Simulation summary

Cr2Ni5Rh intermetallic [Immm]
functional: r²SCAN
states at the Fermi level: 1.19 per eV per atom